First-principles data

DFT-PBEsol predicts that LiCaMg [Imma] (wavelength: 350, thickness: 10) has a yellowness (b*) of 16, a chroma in the L*a*b* color space of 16, a solar absorptance of a flat surface of 19 %, a luminous transmittance in daylight (10 nm film) of 64 %, a width of the energy window where the principal components of Re ε differ in sign of 0.00 eV and a difference in reflectivity between polarization directions at a wavelength of 350 nm of 6 points. DFT-r2SCAN predicts that NbIn₂S₂ [R3m] (wavelength: 633, thickness: 10) has a yellowness (b*) of 1, a chroma in the L*a*b* color space of 11, a solar absorptance of a flat surface of 38 %, a daylight transmission through a film of thickness 10 nm of 48 % and a width of the energy window where the principal components of Re ε differ in sign of 0.61 eV. DFT-PBEsol gives Cu₂LiSi₂ [I4/mmm] (wavelength: 800, thickness: 10) a yellowness (b*) of 16, a chroma in the L*a*b* color space of 16, a solar absorptance of a flat surface of 33 %, a luminous transmittance in daylight (10 nm film) of 45 %, a width of the energy window where the principal components of Re ε differ in sign of 0.00 eV and a difference in reflectivity between polarization directions at a wavelength of 800 nm of 5 points. DFT-r2SCAN gives Pd₂BaP₂ [I4/mmm] (wavelength: 633, thickness: 10) a yellowness (b*) of 19, a chroma in the L*a*b* color space of 19, a solar absorptance of a flat surface of 47 %, a luminous transmittance in daylight (10 nm film) of 56 %, a width of the energy window where the principal components of Re ε differ in sign of 0.00 eV and a difference in reflectivity between polarization directions at a wavelength of 633 nm of 15 points.